{"formula": "NH4PbI3", "sg": "Pnma, orthorhombic", "xc": "r2SCAN+SOC", "valence-band spin-splitting energy [meV]": 0.00, "linear-in-k valence-band spin-splitting parameter [eV Å]": 0.00, "SOC-induced conduction-band spin splitting [meV]": 0.00, "conduction-band spin-splitting coefficient α [eV Å]": 0.00}
{"formula": "SnF2", "sg": "P4_2/mnm, tetragonal", "xc": "r2SCAN+SOC", "valence-band spin-splitting energy [meV]": 0.00, "linear-in-k valence-band spin-splitting parameter [eV Å]": 0.00, "SOC-induced conduction-band spin splitting [meV]": 0.00, "conduction-band spin-splitting coefficient α [eV Å]": 0.00}
{"formula": "K2BiF5", "sg": "Pnma, orthorhombic", "xc": "r2SCAN+SOC", "valence-band spin-splitting energy [meV]": 0.00, "linear-in-k valence-band spin-splitting parameter [eV Å]": 0.00, "SOC-induced conduction-band spin splitting [meV]": 0.00, "conduction-band spin-splitting coefficient α [eV Å]": 0.00}
{"formula": "LiBaAgGeS4", "sg": "I-4, tetragonal", "xc": "r2SCAN+SOC", "valence-band spin-splitting energy [meV]": 0.00, "SOC-induced conduction-band spin splitting [meV]": 0.00}
{"formula": "RbClO3", "sg": "R3m", "xc": "r2SCAN+SOC", "valence-band spin-splitting energy [meV]": 0.00, "SOC-induced conduction-band spin splitting [meV]": 0.00}
{"formula": "YIrH6", "sg": "R-3m, rhombohedral", "xc": "r2SCAN+SOC", "valence-band spin-splitting energy [meV]": 0.00, "linear-in-k valence-band spin-splitting parameter [eV Å]": 0.00, "SOC-induced conduction-band spin splitting [meV]": 0.00, "conduction-band spin-splitting coefficient α [eV Å]": 0.00}
{"formula": "LiLa4AgO8", "sg": "Cmmm, orthorhombic", "xc": "r2SCAN+SOC", "valence-band spin-splitting energy [meV]": 0.00, "linear-in-k valence-band spin-splitting parameter [eV Å]": 0.00, "SOC-induced conduction-band spin splitting [meV]": 0.00, "conduction-band spin-splitting coefficient α [eV Å]": 0.00}
{"formula": "Mg2TiO4", "sg": "C2, monoclinic", "xc": "r2SCAN+SOC", "valence-band spin-splitting energy [meV]": 12, "SOC-induced conduction-band spin splitting [meV]": 0.00}